DFT results

compound & space group & method & DD-r2SCANH minimum direct gap minus fundamental gap [eV] \\
\hline
nordenskiöldine (CaSnB₂O₆) & - & DD-r2SCANH with spin-orbit coupling & 0.36 \\
Ag3Ge5P6 & I-43m & DD-r2SCANH with spin-orbit coupling & 0.05 \\
Hf₂BiYO₈ & P1, triclinic & DD-r2SCANH with spin-orbit coupling & 0.00 \\
Cu₂GeO₃ & Cc, monoclinic & DD-r2SCANH with spin-orbit coupling & 0.14 \\
AlNa₃Se₃ & P2₁/c, monoclinic & DD-r2SCANH with spin-orbit coupling & 0.14 \\
langasite-type NbGa₃Sr₃Si₂O₁₄ & - & DD-r2SCANH with spin-orbit coupling & 0.08 \\
BeZn₂O₃ & Cmc2₁, orthorhombic & DD-r2SCANH with spin-orbit coupling & 0.00 \\
Sb4Se3S3 & P21/m & DD-r2SCANH with spin-orbit coupling & 0.11 \\